First-principles data

Ba3S4Br2 (C2/c) by r²SCAN+rVV10 → hole effective mass at 25° from the normal to the ab plane 1.2 mₑ, effective mass of holes in the [10−1] direction 2.6 mₑ, hole eff. mass (b direction) 8.5 mₑ
ordered In0.5Ga0.5S(010) surface (P2_1/m, no. 11), 11.0 Å thick by DFT-HSE06 → theoretical band gap Eg 1.78 eV
RbNdS2(0001)/BaF2(111) interface by r²SCAN+rVV10 with HSE06 band edges (remark: 4f levels left out) → valence band offset of RbNdS2 with respect to BaF2 5.44 eV, conduction band offset of RbNdS2 with respect to BaF2 -0.322 eV
CoSi contact on Ge(001) by r²SCAN with HSE06 band edges → n-type barrier height 0.60 eV, p-type barrier height 0.05 eV
CaMnFeAs2 (calcium manganese iron arsenide) (I-4m2, no. 119) by DFT-r2SCAN → slope of ln(magnetic moment) vs. ln(volume) 0.51, incompressibility K 57.3 GPa
chalcopyrite cadmium silicon diphosphide by DFT (LDA) → effective isotropic shear modulus μ 42.8 GPa, Young's modulus of a randomly oriented polycrystal 110 GPa, orientation-averaged Poisson's ratio 0.291, stiffness matrix element C11 131 GPa, stiffness matrix element C12 66.1 GPa, stiffness matrix element C13 70.8 GPa
wadeite-type Rb2SnSi3O9, 600 K by DFT-r2SCAN → lattice thermal conductivity along the a axis 1.4 W m-1 K-1, κ_lat (b axis) 1.4 W m-1 K-1, LTC along the c-axis 1.7 W m-1 K-1
orthorhombic MnAl6 by MVS → density of states N(E) averaged over approximately EF ± 0.4 eV 0.258 states/eV per atom
RbH3P2O6 (P-1, no. 2) by DFT-r2SCAN → Rb-site Vzz 1.30 ×10²¹ V/m², Rb quadrupolar asymmetry parameter ηQ 0.75, absolute value of the nuclear quadrupole coupling constant of rubidium 4.19 MHz, highest pure quadrupole resonance frequency of rubidium 2.28 MHz
intermetallic Rb3KNa2Bi2 (P3m1, no. 156) by r²SCAN+rVV10 → effective mass of holes in the a–b plane 1.6 mₑ, hole mass parallel to the c-axis 3.6 mₑ
intermetallic Zr2Pt2In (P4_2/mnm, no. 136) by DFT-r2SCAN → In-site Vzz 8.30 ×10²¹ V/m², In quadrupolar asymmetry parameter ηQ 0.00, absolute value of the nuclear quadrupole coupling constant of indium 155 MHz, highest pure quadrupole resonance frequency of indium 25.8 MHz
Sc2AlN3 (scandium aluminum nitride) (P-3m1, no. 164), +0.8% equibiaxial strain in (0001) by DFT-PBEsol → theoretical band gap Eg 0.30 eV
intermetallic Sc3Zn2In4 (C2/m, no. 12) by DFT-r2SCAN → CIE L* 76, CIE 1976 a* coordinate 2, b* 2, colour coordinate C* (CIELAB) 2
RbGaH2 (rubidium gallium hydride) (Pnma, no. 62) by DFT-r2SCAN → bulk/shear modulus ratio 1.52, compressional wave velocity 3.21 km s⁻¹, S-wave velocity VS 1.90 km s⁻¹, Debye sound velocity vD 2.10 km s⁻¹, θ_Debye 232 K, minimum phonon thermal conductivity 0.53 W m-1 K-1
Hf3PN6 (Cmc2_1, no. 36), electron transport by r²SCAN with spin–orbit coupling (remark: The undoped crystal's own electrons and holes change the coefficient by 10 μV/K or more up to 10²¹ per cm³ at 300 K, up to 10²¹ at 600 K and up to 10²¹ at 900 K, and the second set's often at heavier doping and lower temperature too. Those values, of which some even have their sign reversed, hang on the overlap, and on giving electrons and holes the same relaxation time. r2SCAN can close a real gap. HSE06 gives these bands no gap) → Seebeck coefficient α for a doping density of 1e+18/cm³ at 300 K -1 uV/K, Seebeck coefficient α for a doping density of 1e+19/cm³ at 300 K -1 uV/K, Seebeck coefficient α for a doping density of 1e+20/cm³ at 300 K -1 uV/K, Seebeck coefficient α for a doping density of 1e+21/cm³ at 300 K 0 uV/K
intermetallic LaNiPdGa2 (P4/nmm, no. 129) by DFT-r2SCAN → DOS(EF) 0.63 per eV per atom